When monoclinic Al3InBN5 (Cm) is calculated with MACE-MPA-0 (machine-learned potential), the unit cell volume (Z = 2) is 208.8 Å³. We ran r²SCAN on trigonal Os2SrO6 (P-31m) and found that its unit-cell volume (Z = 1) is 126.2 Å³ and its volume per atom is 14.02 Å³. When tetragonal ScY2Te2 (P4/mbm) is calculated with PBEsol, the volume of the unit cell is 255.0 Å³ and the number of atoms in the cell is 10. When tetragonal CdLiPO4 (I-4) is calculated with r2SCAN+rVV10, the cell volume V (Z = 2) is 158.8 Å³. We ran PBEsol on rhombohedral SrLi2Na2P2 (R-3m) and found that its unit-cell volume (hexagonal axes, Z = 3) is 430.3 Å³. We ran r²SCAN on PrOs2 (P63/mmc) and found that its volume of the conventional unit cell (Z = 4) is 227.6 Å³ and its volume per atom is 18.97 Å³. We ran MACE-MPA-0 (a learned potential that was trained on PBE), at its own relaxed structure and not DFT's on trigonal CaI2 (P-3m1) and found that its cell volume V is 136.4 Å³, its number of formula units Z is 1 and its volume per atom is 45.47 Å³. When cubic PdV6Sb (Pm-3) is calculated with r²SCAN, the cell volume (Z = 1) is 114.6 Å³. When tetragonal Pd3Fe (I4/mmm) is calculated with r²SCAN, the cell volume is 115.2 Å³, the number of formula units Z is 2 and the volume per atom is 14.40 Å³. We ran MACE-MPA-0 (machine-learned potential) on tetragonal Au2Pd9Cr (I4/mmm) and found that its unit-cell volume is 756.7 Å³ and its number of formula units Z is 4. We ran r²SCAN on monoclinic Mo8NbTa2 (C2/m) and found that its cell volume (Z = 2) is 356.4 Å³ and its volume per atom is 16.20 Å³. When Na2Zn2CSe (P4mm) is calculated with PET-OMat-S (machine-learned potential), the volume of the unit cell is 109.8 Å³, the number of formula units Z is 1 and the volume per atom is 18.31 Å³. We ran r²SCAN on orthorhombic CsB3H8 (Cmc21) and found that its volume of the conventional unit cell (48 atoms) is 564.5 Å³. When monoclinic ZrO2 is calculated with PBE+rVV10L, the conventional cell volume is 142.9 Å³, the number of atoms in the cell is 12 and the volume per atom is 11.91 Å³. When monoclinic Pt3HoBa4O12 (C2/m) is calculated with r²SCAN, the unit cell volume (Z = 2) is 601.6 Å³. When tetragonal BiNb (I-4) is calculated with r²SCAN, the volume of the conventional unit cell is 842.6 Å³ and the number of formula units Z is 16. When rhombohedral AlGaIn3P5 (R3m) is calculated with r²SCAN, the conventional cell volume (hexagonal axes, 30 atoms) is 705.3 Å³. We ran r2SCAN+U+rVV10 on monoclinic Fe2LiRbCl8 (C2/m) and found that its volume of the unit cell (24 atoms) is 653.8 Å³ and its volume per atom is 27.24 Å³. We ran PET-OMat-S (machine-learned potential) on tetragonal Ni2Cu2Co (I4mm) and found that its volume of the unit cell (10 atoms) is 111.6 Å³ and its volume per atom is 11.16 Å³. We ran r²SCAN on orthorhombic MnAgF3 (Pnma) and found that its cell volume (Z = 4) is 268.2 Å³ and its volume per atom is 13.41 Å³. When MoAs (P63/mmc) is calculated with PET-OMat-S (machine-learned potential), the volume of the conventional unit cell (8 atoms) is 130.6 Å³ and the volume per atom is 16.32 Å³. We ran rSCAN on cubic Al4AsP3 (Pm-3m) and found that its volume of the conventional unit cell (8 atoms) is 131.9 Å³. When orthorhombic GeB2Se5 (Cmc21) is calculated with r2SCAN+rVV10, the volume of the conventional unit cell is 635.8 Å³ and the number of atoms in the cell is 32. We ran LDA on AuInSe2 (P3m1) and found that its conventional cell volume (4 atoms) is 106.9 Å³. We ran r²SCAN on monoclinic AgNa3Ra2Si2S8 (P2) and found that its cell volume V is 397.6 Å³ and its number of formula units Z is 1. When Ba3Mg3In2Ga (P-62m) is calculated with mBEEF, the volume of the conventional unit cell (9 atoms) is 294.9 Å³ and the volume per atom is 32.76 Å³. When monoclinic SnBeAsP (Cc) is calculated with r2SCAN+rVV10, the volume of the conventional unit cell (16 atoms) is 333.1 Å³. We ran r2SCAN+rVV10 on Mg2MnI6 (P-31m) and found that its cell volume V is 305.9 Å³ and its number of atoms in the cell is 9. We ran r²SCAN on Ra3SrO4 (Cmmm) and found that its conventional cell volume (Z = 2) is 350.6 Å³ and its volume per atom is 21.91 Å³. When trigonal TiPb2S3Se3 (P3m1) is calculated with r2SCAN+D3(BJ), the conventional cell volume is 218.1 Å³ and the number of atoms in the cell is 9. When ZrZn2Si (P4/mmm) is calculated with vdW-DF2, the cell volume V is 70.68 Å³, the number of atoms in the cell is 4 and the volume per atom is 17.67 Å³. We ran PET-OMat-S (machine-learned potential) on cubic MnCo (Pm-3m) and found that its cell volume V (2 atoms) is 23.16 Å³ and its volume per atom is 11.58 Å³.